Computed values

## Al2AmCmO6 (Imm2, no. 44)
r2SCAN shifted to the HSE06 gap results
refractive index along the a axis at 589 nm: 2.09
RI at 589 nm (along b): 2.20
index of refraction for c-polarized light (589 nm): 2.11

## magnesium zinc telluride (MgZnTe2) (Cm, no. 8)
r2SCAN+rVV10 shifted to the HSE06 gap results
589 nm refractive index for polarization 15° off the c-axis: 2.66
RI at 589 nm (along b): 2.68
index of refraction at 589 nm along a principal axis tilted 12° from a: 2.70

## KTl(BH4)2 (R-3m)
r2SCAN shifted to the HSE06 gap + SOC results
ordinary index n_o at 589 nm (E ⊥ c): 1.76
index of refraction for c-polarized light (589 nm): 1.75

## sodium lanthanum selenide (NaLaSe2) (R-3m, no. 166)
r2SCAN+rVV10 shifted to the HSE06 gap results
ordinary index n_o at 589 nm (E ⊥ c): 2.56
index of refraction for c-polarized light (589 nm): 2.40

## BiCuSF2 (Cmcm, no. 63)
r2SCAN shifted to the HSE06 gap + SOC results
refractive index along the a axis at 589 nm: 2.61
RI at 589 nm (along b): 2.73
index of refraction for c-polarized light (589 nm): 2.31

## thallium calcium uranium selenide (Tl2Ca2USe6) (C2/m, no. 12)
r2SCAN shifted to the HSE06 gap + SOC results
refractive index along the a axis at 589 nm: 2.80
RI (λ = 589 nm, ⊥ ab plane): 3.09
RI at 589 nm (along b): 3.14

## Ba2Ca2Sb2O (I4/mmm, no. 139)
r2SCAN+rVV10 shifted to the HSE06 gap results
ordinary index n_o at 589 nm (E ⊥ c): 3.07
index of refraction for c-polarized light (589 nm): 3.16

## cesium rubidium cobalt fluoride (Cs2RbCoF6) (Immm, no. 71)
r2SCAN+U shifted to the HSE06 gap results
refractive index along the a axis at 589 nm: 1.55
RI at 589 nm (along b): 1.55
index of refraction for c-polarized light (589 nm): 1.53

## MnAlGeO5 (Pnnm, no. 58)
r2SCAN+U shifted to the HSE06 gap results
refractive index along the a axis at 589 nm: 1.74
RI at 589 nm (along b): 1.83
index of refraction for c-polarized light (589 nm): 1.88

## TlPdInCl6 (P312)
r2SCAN+rVV10 shifted to the HSE06 gap results
ordinary index n_o at 589 nm (E ⊥ c): 2.02
index of refraction for c-polarized light (589 nm): 2.05

## CoSBr (Pmmn, no. 59)
r2SCAN+rVV10 shifted to the HSE06 gap results
refractive index along the a axis at 589 nm: 3.61
RI at 589 nm (along b): 3.12
index of refraction for c-polarized light (589 nm): 3.12

## Hg7P4Br6 (P21/c, no. 14)
r2SCAN+rVV10 shifted to the HSE06 gap results
RI at 589 nm (along b): 2.84
589 nm refractive index for polarization 39° off the c-axis: 2.87
index of refraction at 589 nm along a principal axis tilted 25° from a: 2.99

## SrCaB2O5 (Pbca, no. 61)
r2SCAN shifted to the HSE06 gap results
refractive index along the a axis at 589 nm: 1.67
RI at 589 nm (along b): 1.68
index of refraction for c-polarized light (589 nm): 1.64

## magnesium phosphide (MgP2) (Cmce, no. 64)
r2SCAN shifted to the HSE06 gap results
refractive index along the a axis at 589 nm: 3.80
RI at 589 nm (along b): 3.75
index of refraction for c-polarized light (589 nm): 3.60

## calcium iron tantalum oxide (Ca2FeTaO6) (P21/c, no. 14)
r2SCAN+U shifted to the HSE06 gap results
589 nm refractive index for polarization 5° off the c-axis: 2.16
principal refractive index at 589 nm (axis close to the bc-plane normal): 2.17
RI at 589 nm (along b): 2.17

## C13H8Br2ClNO (P-1, no. 2)
r2SCAN+rVV10 shifted to the HSE06 gap results
index of refraction at 589 nm along a principal axis tilted 36° from a: 1.63
principal refractive index at 589 nm (30° from b): 2.06
589 nm refractive index for polarization 33° off the c-axis: 2.64

## ZnB2S4O16 (P21/c, no. 14)
r2SCAN shifted to the HSE06 gap results
index of refraction at 589 nm along a principal axis tilted 57° from a: 1.59
RI at 589 nm (along b): 1.60
589 nm refractive index for polarization 29° off the c-axis: 1.62

## ZnHfN2 (I41/amd)
r2SCAN shifted to the HSE06 gap results
ordinary index n_o at 589 nm (E ⊥ c): 2.95
index of refraction for c-polarized light (589 nm): 2.90

## potassium silver niobium sulfide (K2AgNbS4) (Fddd, no. 70)
r2SCAN+rVV10 shifted to the HSE06 gap results
refractive index along the a axis at 589 nm: 2.46
RI at 589 nm (along b): 2.43
index of refraction for c-polarized light (589 nm): 2.36

## RbTaSi3O9 (P-6c2, no. 188)
r2SCAN shifted to the HSE06 gap results
ordinary index n_o at 589 nm (E ⊥ c): 1.66
index of refraction for c-polarized light (589 nm): 1.69

## TlYP2S6 (P21, no. 4)
r2SCAN shifted to the HSE06 gap results
RI at 589 nm (along b): 2.52
index of refraction at 589 nm along a principal axis tilted 38° from a: 2.56
589 nm refractive index for polarization 41° off the c-axis: 2.61

## Cs3Pb2Br3Cl4 (Immm, no. 71)
r2SCAN shifted to the HSE06 gap + SOC results
refractive index along the a axis at 589 nm: 2.05
RI at 589 nm (along b): 2.31
index of refraction for c-polarized light (589 nm): 2.03

## Rb2PbPuO6 (R-3m)
r2SCAN shifted to the HSE06 gap results
ordinary index n_o at 589 nm (E ⊥ c): 2.92
index of refraction for c-polarized light (589 nm): 2.80

## C11H11FN2O (P21, no. 4)
r2SCAN+rVV10 shifted to the HSE06 gap results
index of refraction at 589 nm along a principal axis tilted 39° from a: 1.61
RI at 589 nm (along b): 1.79
589 nm refractive index for polarization 44° off the c-axis: 1.90

## Ca2SnS3 (Immm)
r2SCAN shifted to the HSE06 gap results
refractive index along the a axis at 589 nm: 2.82
RI at 589 nm (along b): 5.90
index of refraction for c-polarized light (589 nm): 2.83

## LiMnGe2O6 (C2/c, no. 15)
r2SCAN+U shifted to the HSE06 gap results
refractive index (589 nm, nearly ⊥ ab plane): 1.78
RI at 589 nm (along b): 1.92
index of refraction at 589 nm along a principal axis tilted 6° from a: 1.94

## potassium indium chromium fluoride (KIn2CrF6) (Pnnm, no. 58)
r2SCAN+U shifted to the HSE06 gap results
refractive index along the a axis at 589 nm: 1.78
RI at 589 nm (along b): 1.81
index of refraction for c-polarized light (589 nm): 1.82

## Hg2PuF8 (C2)
r2SCAN shifted to the HSE06 gap results
589 nm refractive index for polarization 17° off the c-axis: 1.69
index of refraction at 589 nm along a principal axis tilted 27° from a: 1.72
RI at 589 nm (along b): 1.72

## SrSe2F10 (C2/c, no. 15)
r2SCAN+rVV10 shifted to the HSE06 gap results
index of refraction at 589 nm along a principal axis tilted 7° from a: 1.59
RI at 589 nm (along b): 1.65
refractive index (589 nm, nearly ⊥ ab plane): 1.71

## SnNS (P21/c, no. 14)
r2SCAN+rVV10 shifted to the HSE06 gap results
refractive index at 589 nm normal to the bc plane: 2.49
RI at 589 nm (along b): 4.04
index of refraction for c-polarized light (589 nm): 4.40

## CsNaZnH4 (P21/m)
r2SCAN shifted to the HSE06 gap results
index of refraction at 589 nm along a principal axis tilted 4° from a: 1.78
RI at 589 nm (along b): 1.80
refractive index (589 nm, nearly ⊥ ab plane): 1.80

## NH4B3H8 (Cmcm, no. 63)
r2SCAN+rVV10 shifted to the HSE06 gap results
refractive index along the a axis at 589 nm: 1.62
RI at 589 nm (along b): 1.67
index of refraction for c-polarized light (589 nm): 1.70